Crystal; Symmetry; Case; Functional; Remark; Result; measured
Mg2GaPN4; Pmn21; -; HSE; -; "high-frequency dielectric constant 4.22; n 2.05; n_max − n_min 0.106; reflectance in the transparent region below the gap 0.119; electronic polarizability α_e 10.9 Å³ per formula unit"; -
A15 Cr3Si; -; -3.6% equibiaxial strain in (001); SOGGA; -; lowest zone-centre optic mode frequency (negative when imaginary) 228.9 cm-1; -
film of NiTe2(0001) (P-3m1) on Ge(111) (Fd-3m); -; -; r²SCAN+rVV10 with HSE06 band edges; this method failed a lab check: a barrier's change between two metals on one substrate; "n-type Schottky barrier height 0.473 eV; p-type Schottky barrier height 0.198 eV"; -
Bi3 Cu1 O6; P2/m; -; r²SCAN; -; elastic modulus c46 -0.3 GPa; -
Ba2 Bi2 Mg1; Cmc21; V_Mg; r²SCAN+rVV10 with HSE06 band edges; further charges may be stable; "N_unpaired (q = -1) 1; N_unpaired (q = -2) 0.00"; -
Cr(110)/ScPO4(100) (zircon type) interface; -; -; r²SCAN+rVV10 with HSE06 band edges; -; n-type Schottky barrier height 2.05 eV; -
Br2 I1 K7 O2; I4/mmm; -; r²SCAN+rVV10; -; "in-plane (ab) electron effective mass 0.42 mₑ; effective mass of electrons along the crystallographic c axis 0.54 mₑ"; -
Cl8 Cs1 Mn1 Sn2; P-1; -; r²SCAN+U+rVV10 shifted to the HSE06 gap; -; "refractive index n (λ → ∞) 1.97; high-frequency dielectric constant 3.89; RI at 589 nm 2.03; birefringence in the long-wavelength limit 0.159; birefringence at 589 nm 0.235; threshold energy for direct absorption of 1 per micrometer 1.83 eV"; -
BaAsS2; C2; -; r²SCAN+rVV10; -; "hull distance 70 meV/atom; cohesive energy 4.18 eV atom⁻¹; ρ_calc 4.15 g/cc"; -
Cl1 Co1 I1 O2 Sr2; I4mm; -; PET-OMat-S (machine-learned potential); without LO-TO splitting; highest phonon wavenumber at q = 0 (without LO–TO splitting) 448 cm-1; -
a-Te80S12Ga8; -; -; r²SCAN+rVV10; "a learned potential made the glass; the alloy has partly unmixed"; "harmonic specific heat at 500 K 0.221 J g⁻¹ K⁻¹; harmonic specific heat at 600 K 0.222 J g⁻¹ K⁻¹"; -
Ba1 Mo4 O16 P2; I-42m; F_O, Wyckoff 8i, at 0.14 0.14 0.22 in direct coordinates; r²SCAN with HSE06 band edges; further charges may be stable; PL band width W(300 K) for electron capture by the +1 state 0.61 eV; -
Ga1 Ni3 Si4 Y2; P-4m2; -; r²SCAN; -; "average volume of yttrium atoms by Bader partitioning 14.4 Å³; average volume of nickel atoms by Bader partitioning 15.0 Å³; average volume of gallium atoms by Bader partitioning 15.0 Å³; average volume of silicon atoms by Bader partitioning 15.8 Å³"; -
Pd2 Sb1 Sr2; C2/c; -; r²SCAN+rVV10; metallic, and in good metals electrons carry most of the heat; "B/G 2.39; compressional wave velocity 3.81 km/s; shear-wave speed c_s 1.98 km/s; mean acoustic wave velocity 2.21 km/s; Debye temperature (Θ_D) 226 K; theoretical minimum κ_L 0.51 W/m·K"; -
ordered SnS0.4Se0.4Te0.2; R3m; -0.8% equibiaxial strain in (10-10); GAM; -; average volume per atom 33 Å³/atom; -
Ca1 Ga1 Sn1; P63/mmc; holes; r²SCAN with spin–orbit coupling; The undoped crystal's own electrons and holes change the coefficient by 10 μV/K or more up to 10²⁰ per cm³ at 300 K, up to 10²⁰ at 600 K and up to 10²¹ at 900 K, and the second set's often at heavier doping and lower temperature too. Those values, of which some even have their sign reversed, hang on the overlap, and on giving electrons and holes the same relaxation time. r2SCAN can close a real gap. HSE06 gives these bands no gap; "S at carrier concentration 1e+18 cm⁻³ and T = 900 K -36 μV/K; S at carrier concentration 1e+19 cm⁻³ and T = 900 K -36 μV/K; S at carrier concentration 1e+20 cm⁻³ and T = 900 K -32 μV/K; S at carrier concentration 1e+21 cm⁻³ and T = 900 K 22 μV/K"; -
VO2(R); -; -; HSE; without LO-TO splitting; highest phonon wavenumber at q = 0 (without LO–TO splitting) 817 cm-1; VO2 (low-temperature phase, P21/c): highest zone-centre phonon 710 cm⁻¹ (infrared-active, E perpendicular to a_m, infrared spectroscopy)
RuRh4Ni5; P3m1; -; PET-OMat-S (machine-learned potential); -; lowest zone-centre optic mode frequency (negative when imaginary) 38.87 cm-1; -
Mg1 N1 Zr3; Pmmm; ε_[100] = -2.4%, uniaxial; MN15-L; -; calculated band gap E_g 0.0 eV; -
Bi(0001) (R-3m) on top of Al4C3(0001) (R-3m); -; -; r²SCAN+rVV10; -; "minimum atom–atom distance between film and substrate 3.19 angstrom; interface dipole 0.23 eV"; -
Co1 Mo4 Ni1 Ru6; Cm; ε_[001] = -1.5%, uniaxial; r²SCAN; -; average volume per atom 14 Å³/atom; -
Ag1 Mn1 Te3; R-3; -; r²SCAN+rVV10; -; "m(Ag) -0.07 μB; m(Mn) 3.52 μB; m(Te) -0.19 μB"; -
Ir1 Rh2 Sr1; R-3m; -; r²SCAN; -; "N_4d(E_F) of Sr in states/(eV·Sr atom) 0.22; N_4d(E_F) of Rh in states/(eV·Rh atom) 1.03; N_5d(E_F) of Ir in states/(eV·Ir atom) 1.67"; -
Ce1 Np1 O8 Y2; Pmmm; -; r²SCAN; -; "hull distance 10 meV/atom; cohesive energy 6.86 eV atom⁻¹; ρ_calc 7.45 g/cc; spin-orbit-corrected formation energy per atom -3.605 eV atom⁻¹"; -
As2 Cr1 Ni1; P-3m1; -; r²SCAN; -; enthalpy of formation -0.3 eV atom⁻¹; -
Al2 Ge1 Sb4 Zn1; I-4; temperature: 300; Boltzmann equation in r²SCAN+rVV10; -; "isotropically averaged lattice contribution to the thermal conductivity at 300 K (vdW-corrected r2SCAN) 27.4 W/m·K; minimum principal component of κ_ph(300 K) from the BTE at the r²SCAN level 25.16 W/m·K; lattice thermal conductivity anisotropy ratio κ_max/κ_min at 300 K (BTE, r2SCAN) 1.13; mean relative phonon linewidth at 300 K (BTE, r2SCAN) 0.58 %; wave-like tunneling fraction of the lattice thermal conductivity at 300 K from the Boltzmann transport equation with r2SCAN 0.23 %"; -
LaY2P3; Immm; -; r²SCAN; -; "volume-normalized absorption cross section of a small nanosphere in water (400–700 nm) 11 μm²/μm³; volume-normalized absorption cross section of a small nanosphere in water (700–1350 nm) 4.2 μm²/μm³"; -
As4 La2 Pd1 Rh3; P-4m2; -; r²SCAN; -; "shortest Rh–As bond length 2.46 angstrom; shortest Pd–As bond length 2.57 angstrom; shortest La–As bond length 3.26 angstrom"; -
Al2 Ca3 O6; I4/mmm; La_Ca, 4e Wyckoff site, (x, y, z) = (0, 0, 0.18); r²SCAN with HSE06 band edges; -; "transition level ε(1+/0) measured from the VBM 3.55 eV; transition level ε(1+/0) measured down from the CBM 0.65 eV; transition level ε(0/1-) measured from the VBM 4.00 eV; transition level ε(0/1-) measured down from the CBM 0.21 eV"; -
ordered Ba0.5Ca0.5Ag; P4/mmm; -; r²SCAN; -; "R at λ = 450 nm 54 %; R at λ = 550 nm 46 %; R at λ = 633 nm 43 %; R at λ = 650 nm 42 %"; -
Ti3PdPt2Zn2Al; Amm2; -; r²SCAN; -; "number of electrons in occupied 3d states per Zn atom 9.9; Zn 3d-band center vs. E_F (occupied states) -7.44 eV; number of electrons in occupied 3p states per Al atom 2.5; Al 3p-band center vs. E_F (occupied states) -3.43 eV"; -
Cl1 Dy1 S1; P21/c; absolute temperature 300 K; r²SCAN; -; "lattice contribution to the thermal conductivity along a within one grain of size 100 nm 1.4 W/m·K; single-grain lattice thermal conductivity κ_l (b axis, 100 nm grain) 2.2 W/m·K; phonon thermal conductivity in the c direction inside one 100 nm grain 2.5 W/m·K"; -